Calculations on Rb2ScGaBr6 [R-3] with WC yield a cell volume V (hexagonal axes, Z = 3) of 1001 Å³. Calculations on MgCo5MnO12 [P1] with r²SCAN+U+rVV10 yield a cell volume V of 187.5 Å³ and a number of atoms in the cell of 19. Calculations on BaHgS2 [Pa-3] with r²SCAN+rVV10 yield a volume of the unit cell (16 atoms) of 472.0 Å³. Calculations on B4 MgO with PBE+D3(BJ) yield a conventional cell volume of 47.45 Å³ and a number of atoms in the cell of 4. With rVV10, we obtain for Ge2H4O2SSe [Pc] a unit cell volume of 296.1 Å³ and a number of formula units Z of 2. With r2SCAN, we obtain for Ti2SiN4 [Pmma] a unit cell volume (14 atoms) of 140.1 Å³. Calculations on CsNa2LaCl6 [R3] with PET-OMat-S (machine-learned potential) yield a volume of the conventional unit cell (hexagonal axes) of 972.2 Å³ and a number of atoms in the cell of 30. With PET-MAD-S 1.6 (machine-learned potential), we obtain for Sn5Si3 [P-43m] a unit cell volume of 234.1 Å³ and a number of formula units Z of 1. Calculations on LaRhSi3 [I4mm] with MACE-MPA-0 (machine-learned potential) yield a cell volume V of 182.9 Å³ and a number of atoms in the cell of 10. Calculations on ThHfBr2Cl6 [C2] with r²SCAN+rVV10 yield a cell volume (20 atoms) of 576.4 Å³ and a volume per atom of 28.82 Å³. With PBEsol, we obtain for Sc2CoSi2 [C2/m] a cell volume V (Z = 4) of 313.1 Å³ and a volume per atom of 15.66 Å³. With PET-MAD-S 1.6 (machine-learned potential), we obtain for In2GaTe2Se [Immm] a unit cell volume (12 atoms) of 324.9 Å³. With PBE, we obtain for Sc4C3N [Pm-3m] a unit cell volume (Z = 1) of 99.86 Å³. With r2SCAN, we obtain for Cu3VTe4 [Fmm2] a unit cell volume (Z = 4) of 811.2 Å³. With MACE-MPA-0 (machine-learned potential), we obtain for Sr2SnS4 [Ama2] a cell volume of 772.9 Å³ and a number of atoms in the cell of 28. With r2SCAN, we obtain for Cr5NiS8 [P2/m] a unit-cell volume (Z = 1) of 234.5 Å³ and a volume per atom of 16.75 Å³.